First-principles data

PBEsol+DMFT at 600 K with a fixed double counting gives Ba3CoN3 (P6_3/m, No. 176) (double counting: fixed, kelvin: 600) a magnetic-ion share of the DMFT DOS at the gap edge where that share is smaller (0 if gapless or if a wide band sets the gap) of 0.0 %.
PBEsol+DMFT at 600 K gives spinel CoFe2O4 (Fd-3m) (double counting: following, kelvin: 600) a magnetic-ion share of the DMFT DOS at the gap edge where that share is smaller (0 if gapless or if a wide band sets the gap) of 29 %.
PBEsol+DMFT at 600 K predicts that rutile chromium dioxide (double counting: following, kelvin: 600) has a magnetic-ion share of the DMFT DOS at the gap edge where that share is smaller (0 if gapless or if a wide band sets the gap) of 0.0 %.
PBEsol+DMFT at 600 K with a fixed double counting gives SrCo12B6 (R-3m, No. 166) (double counting: fixed, kelvin: 600) a magnetic-ion share of the DMFT DOS at the gap edge where that share is smaller (0 if gapless or if a wide band sets the gap) of 0.0 %.
PBEsol+DMFT at 600 K with a fixed double counting predicts that Fe4RuRh3 (Im-3m) (double counting: fixed, kelvin: 600) has a magnetic-ion share of the DMFT DOS at the gap edge where that share is smaller (0 if gapless or if a wide band sets the gap) of 0.0 %.
PBEsol+DMFT at 600 K predicts that LaMn2TaO6 (P4_2/n, No. 86) (double counting: following, kelvin: 600) has a magnetic-ion share of the DMFT DOS at the gap edge where that share is smaller (0 if gapless or if a wide band sets the gap) of 1 %.
PBEsol+DMFT at 600 K predicts that cobalt hydroxide (Co(OH)2) (Fdd2, No. 43) (double counting: following, kelvin: 600) has a magnetic-ion share of the DMFT DOS at the gap edge where that share is smaller (0 if gapless or if a wide band sets the gap) of 0.0 % and an average long-lived magnetic moment of the Co atoms from DMFT of 2.9 μB.
PBEsol+DMFT at 600 K with no U on the anions and a fixed double counting gives Cu2ZnO3 (F222, No. 22) (double counting: fixed, kelvin: 600) a magnetic-ion share of the DMFT DOS at the gap edge where that share is smaller (0 if gapless or if a wide band sets the gap) of 0.0 %.
PBEsol+DMFT at 600 K gives LiMnAlAs2 (P-4m2, No. 115) (double counting: following, kelvin: 600) a magnetic-ion share of the DMFT DOS at the gap edge where that share is smaller (0 if gapless or if a wide band sets the gap) of 25 %.
PBEsol+DMFT at 600 K predicts that CrSb3O6 (R3m) (double counting: following, kelvin: 600) has a magnetic-ion share of the DMFT DOS at the gap edge where that share is smaller (0 if gapless or if a wide band sets the gap) of 30 % and an average long-lived magnetic moment of the Cr atoms from DMFT of 2.9 μB.
PBEsol+DMFT at 600 K gives CsCr(CO3)2 (R-3, No. 148) a magnetic-ion share of the DMFT DOS at the gap edge where that share is smaller (0 if gapless or if a wide band sets the gap) of 67 % and an average long-lived magnetic moment of the Cr atoms from DMFT of 3.0 μB.
PBEsol+DMFT at 600 K with no U on the anions and a fixed double counting predicts that spinel Ni3O4 (double counting: fixed, kelvin: 600) has a magnetic-ion share of the DMFT DOS at the gap edge where that share is smaller (0 if gapless or if a wide band sets the gap) of 0.0 %.
PBEsol+DMFT at 600 K with a fixed double counting predicts that ε-titanium monoxide (double counting: fixed, kelvin: 600) has a magnetic-ion share of the DMFT DOS at the gap edge where that share is smaller (0 if gapless or if a wide band sets the gap) of 0.0 %.
PBEsol+DMFT at 600 K gives BeCoO2 (I-42d, No. 122) (double counting: following, kelvin: 600) a magnetic-ion share of the DMFT DOS at the gap edge where that share is smaller (0 if gapless or if a wide band sets the gap) of 88 % and an average long-lived magnetic moment of the Co atoms from DMFT of 2.8 μB.
PBEsol+DMFT at 600 K with no U on the anions predicts that spinel Mn2CrO4 (Fd-3m, No. 227) (double counting: following, kelvin: 600) has a magnetic-ion share of the DMFT DOS at the gap edge where that share is smaller (0 if gapless or if a wide band sets the gap) of 58 %.
PBEsol+DMFT at 600 K predicts that Ra2CoMoO6 (Fm-3m) has a magnetic-ion share of the DMFT DOS at the gap edge where that share is smaller (0 if gapless or if a wide band sets the gap) of 3 % and an average long-lived magnetic moment of the Co atoms from DMFT of 2.9 μB.
PBEsol+DMFT at 600 K with a fixed double counting predicts that Co5Pd (P-62m, No. 189) (double counting: fixed, kelvin: 600) has a magnetic-ion share of the DMFT DOS at the gap edge where that share is smaller (0 if gapless or if a wide band sets the gap) of 0.0 % and an average long-lived magnetic moment of the Co atoms from DMFT of 0.9 μB.
PBEsol+DMFT at 600 K gives AgPt2O5 (C2/c, No. 15) (double counting: following, kelvin: 600) a magnetic-ion share of the DMFT DOS at the gap edge where that share is smaller (0 if gapless or if a wide band sets the gap) of 0.0 %.
PBEsol+DMFT at 1200 K predicts that SrCrTeO6 (Cc, No. 9) (double counting: following, kelvin: 1200) has a magnetic-ion share of the DMFT DOS at the gap edge where that share is smaller (0 if gapless or if a wide band sets the gap) of 0.0 %.
PBEsol+DMFT at 600 K with a fixed double counting gives CsTi2Te3 (P4/mmm, No. 123) (double counting: fixed, kelvin: 600) a magnetic-ion share of the DMFT DOS at the gap edge where that share is smaller (0 if gapless or if a wide band sets the gap) of 0.0 %.
PBEsol+DMFT at 600 K gives spinel cobalt orthosilicate (double counting: following, kelvin: 600) a magnetic-ion share of the DMFT DOS at the gap edge where that share is smaller (0 if gapless or if a wide band sets the gap) of 93 % and an average long-lived magnetic moment of the Co atoms from DMFT of 2.9 μB.
PBEsol+DMFT at 600 K gives Li4MnGaAs3 (Pmmn, No. 59) (double counting: following, kelvin: 600) a magnetic-ion share of the DMFT DOS at the gap edge where that share is smaller (0 if gapless or if a wide band sets the gap) of 0.0 %.
PBEsol+DMFT at 600 K predicts that Cs3Co4Se4Cl2 (I4/mmm) (double counting: following, kelvin: 600) has a magnetic-ion share of the DMFT DOS at the gap edge where that share is smaller (0 if gapless or if a wide band sets the gap) of 0.0 %.
PBEsol+DMFT at 600 K with a fixed double counting gives VFe4Al8 (I4/mmm, No. 139) (double counting: fixed, kelvin: 600) a magnetic-ion share of the DMFT DOS at the gap edge where that share is smaller (0 if gapless or if a wide band sets the gap) of 0.0 %.
PBEsol+DMFT at 600 K with a fixed double counting predicts that Ba2CoRuO6 (P-3m1, No. 164) (double counting: fixed, kelvin: 600) has a magnetic-ion share of the DMFT DOS at the gap edge where that share is smaller (0 if gapless or if a wide band sets the gap) of 14 %.
PBEsol+DMFT at 300 K with a fixed double counting gives Fe3Cr8S16 (P-4m2) (double counting: fixed, kelvin: 300) a magnetic-ion share of the DMFT DOS at the gap edge where that share is smaller (0 if gapless or if a wide band sets the gap) of 0.0 %.
PBEsol+DMFT at 600 K gives CrB2O4 (P2_1/c, No. 14) (double counting: following, kelvin: 600) a magnetic-ion share of the DMFT DOS at the gap edge where that share is smaller (0 if gapless or if a wide band sets the gap) of 78 % and an average long-lived magnetic moment of the Cr atoms from DMFT of 3.9 μB.
PBEsol+DMFT at 600 K with a fixed double counting gives VNi2Sb3 (Cmcm, No. 63) (double counting: fixed, kelvin: 600) a magnetic-ion share of the DMFT DOS at the gap edge where that share is smaller (0 if gapless or if a wide band sets the gap) of 0.0 %.
PBEsol+DMFT at 600 K gives T-lanthanum cuprate (I4/mmm, No. 139) (double counting: following, kelvin: 600) a magnetic-ion share of the DMFT DOS at the gap edge where that share is smaller (0 if gapless or if a wide band sets the gap) of 60 %.
PBEsol+DMFT at 300 K gives LaNiO3 (Pm-3m) (double counting: following, kelvin: 300) a magnetic-ion share of the DMFT DOS at the gap edge where that share is smaller (0 if gapless or if a wide band sets the gap) of 0.0 %.
PBEsol+DMFT at 600 K with a fixed double counting gives LuFe4Si2 (P42/mnm) (double counting: fixed, kelvin: 600) a magnetic-ion share of the DMFT DOS at the gap edge where that share is smaller (0 if gapless or if a wide band sets the gap) of 0.0 %.
PBEsol+DMFT at 600 K predicts that CoAlBO4 (I-4) (double counting: following, kelvin: 600) has a magnetic-ion share of the DMFT DOS at the gap edge where that share is smaller (0 if gapless or if a wide band sets the gap) of 90 % and an average long-lived magnetic moment of the Co atoms from DMFT of 2.9 μB.